DFT results

According to HSE03, BaMgAg₂ (R-3m, no. 166) has an elastic stiffness coefficient c13 of 16.04 GPa, an elastic stiffness coefficient c33 of 42.77 GPa, an elastic stiffness coefficient c44 of 11.97 GPa, a Poisson's ratio from the Hill-averaged bulk and shear moduli of 0.288, an aggregate compressional wave velocity V_P of 3.100 km/s and a transverse sound velocity v_t of the polycrystalline aggregate of 1.691 km/s. According to GGA-PBEsol, Na₃AuSe₂ (R-3c, no. 167) has an elastic stiffness coefficient c13 of 15.68 GPa, an elastic stiffness coefficient c33 of 64.77 GPa, an elastic stiffness coefficient c44 of 11.55 GPa, a Poisson's ratio from the Hill-averaged bulk and shear moduli of 0.298, an aggregate compressional wave velocity V_P of 3.006 km/s and a transverse sound velocity v_t of the polycrystalline aggregate of 1.611 km/s. At the GGA-PBEsol level, Co6N (P-31m) shows an elastic stiffness coefficient c13 of 170.8 GPa, an elastic stiffness coefficient c33 of 376.9 GPa, an elastic stiffness coefficient c44 of 97.66 GPa, a highest spin magnetic moment among all atomic sites of 1.352 Bohr magnetons, a Poisson's ratio from the Hill-averaged bulk and shear moduli of 0.316 and an aggregate compressional wave velocity V_P of 6.437 km/s. According to HSE, WRuCo₂ (P4/mmm, no. 123) has an elastic stiffness coefficient c13 of 208.2 GPa, an elastic stiffness coefficient c33 of 518.7 GPa, an elastic stiffness coefficient c44 of 234.9 GPa, a Poisson's ratio from the Hill-averaged bulk and shear moduli of 0.255, an aggregate compressional wave velocity V_P of 6.471 km/s and a transverse sound velocity v_t of the polycrystalline aggregate of 3.712 km/s. At the GGA-PBEsol level, VPd₂Au (P4/mmm, no. 123) shows an elastic stiffness coefficient c13 of 161.7 GPa, an elastic stiffness coefficient c33 of 263.5 GPa, an elastic stiffness coefficient c44 of 78.12 GPa, a Poisson's ratio from the Hill-averaged bulk and shear moduli of 0.353, an aggregate compressional wave velocity V_P of 4.684 km/s and a transverse sound velocity v_t of the polycrystalline aggregate of 2.229 km/s.